DFT results

Crystal; Symmetry; System; Theory; Result
Cu2ZnSnS4; I-42m; Sn vacancy, in the growth that favours it most; r²SCAN with HSE06 band edges; "formation energy with Fermi level at valence band top (charge +2) 3.01 eV; formation energy with Fermi level at valence band top (charge -1) 3.82 eV; formation energy with Fermi level at valence band top (charge -2) 4.94 eV; formation energy with Fermi level at valence band top (charge -3) 6.35 eV"
Ag2Zn2AlGaTe6; P1; at 6 GPa; HSE06; "lattice constant a 7.368 Å; lattice constant b 7.383 Å; lattice constant c 7.423 Å; density 6.125 g/cm³; mean distance to the nearest neighbour 2.569 Å; shortest distance from Al to its first shell of neighbours 2.512 Å"
Ba2Sn3O8; P21/m; gap: HSE06, wavelength: 589, thickness: 500; r²SCAN with independent particles and HSE06's gap, at long wavelengths; "long-wave refractive index by independent particles 1.794; long-wave birefringence by independent particles 0.059"
CaZn3Ge; I4mm; -; HSE06; calculated band gap 0.00 eV